Computed values

r²SCAN+rVV10 predicts that Mg₂SeBr₂ (space group R3̄m) has an effective mass of electrons of 0.48 m_e.

r²SCAN gives CaMgCu₂Si₂ (space group P3̄m1) (remark: metallic, and in good metals electrons carry most of the heat) a B/G ratio of 1.45, a longitudinal elastic wave velocity (vl) of 6.19 km s⁻¹, a shear-wave speed cs of 3.71 km s⁻¹, an average sound velocity of 4.11 km s⁻¹, a Debye temperature (ΘD) of 475 K and a minimal lattice thermal conductivity (k_min) of 1.1 W/(m·K).